Simulation summary

At the r2SCAN meta-GGA level, GaPSc₄Se₂ (P2/m) shows an energy above hull of 71 meV/atom, a cohesive energy of 4.93 eV/atom, a states at Fermi level of 0.24 per eV per atom, an unenhanced Sommerfeld coefficient of 4.48 mJ/(mol K²) and a density of 4.50 g/cm³.
At the r2SCAN, quasi-harmonic to first order, at constant pressure, with the electrons' part, if any level, inverse Heusler CoFe₂Ga shows a heat capacity at constant pressure at 300 K by r2SCAN of 97.2 J/(mol K).
According to PBEsol+DMFT, Mn₈Si (I4/mmm) has an electronic heat capacity coefficient γ of 51.489 mJ/(mol K²).
According to r2SCAN+rVV10, NaPb₂Se₄Tl (P2/m) has an energy above hull of 33 meV/atom, a cohesive energy of 3.21 eV/atom, a states at Fermi level of 0.32 per eV per atom, an unenhanced Sommerfeld coefficient of 5.92 mJ/(mol K²), a density of 7.48 g/cm³ and a formation energy with spin-orbit coupling of -0.585 eV/atom.
At the PBEsol+DMFT level, IrMoPtW (Pmmm) shows an electronic heat capacity coefficient γ of 5.944 mJ/(mol K²).
According to r2SCAN meta-GGA, NbNi₅Ti₆ (Cmmm) has an energy above hull of 73 meV/atom, a cohesive energy of 5.08 eV/atom, a states at Fermi level of 0.90 per eV per atom, an unenhanced Sommerfeld coefficient of 25.6 mJ/(mol K²) and a density of 6.69 g/cm³.
At the r2SCAN+rVV10 level, CsNaSb2 (Pnma) shows an energy above hull of 43 meV/atom, a cohesive energy of 2.36 eV/atom, a states at Fermi level of 0.17 per eV per atom, an unenhanced Sommerfeld coefficient of 1.56 mJ/(mol K²), a density of 4.39 g/cm³ and a formation energy with spin-orbit coupling of -0.489 eV/atom.
At the r2SCAN meta-GGA level, Au₄Ba₅Zn (P4/mmm) shows an energy above hull of 36 meV/atom, a cohesive energy of 3.17 eV/atom, a states at Fermi level of 0.82 per eV per atom, an unenhanced Sommerfeld coefficient of 19.4 mJ/(mol K²), a density of 7.96 g/cm³ and a formation energy with spin-orbit coupling of -0.624 eV/atom.
According to PBEsol+DMFT, a (1 0 0)-oriented Ga₂HfNb₂ surface (P4/mbm) (t_film = 7.0 Å) has an electronic heat capacity coefficient γ of 20.130 mJ/(mol K²).
At the r2SCAN, quasi-harmonic to first order, at constant pressure, with the electrons' part, if any level, BRh (P6₃/mmc) shows a heat capacity at constant pressure at 300 K by r2SCAN of 40.6 J/(mol K).
According to r2SCAN meta-GGA, Ca2MgPd2 (Immm) has a vibrational entropy (50 K) of 22.5 J/(mol K), a vibrational entropy (100 K) of 69.0 J/(mol K), a vibrational entropy (200 K) of 139.5 J/(mol K), a vibrational entropy (298 K) of 186.0 J/(mol K), a vibrational entropy (600 K) of 271.0 J/(mol K) and a vibrational entropy (1000 K) of 334.5 J/(mol K).
According to r2SCAN meta-GGA, Al₄Cu₈La (I4/mmm) has an energy above hull of 124 meV/atom, a cohesive energy of 4.02 eV/atom, a states at Fermi level of 0.40 per eV per atom, an unenhanced Sommerfeld coefficient of 12.2 mJ/(mol K²) and a density of 6.65 g/cm³.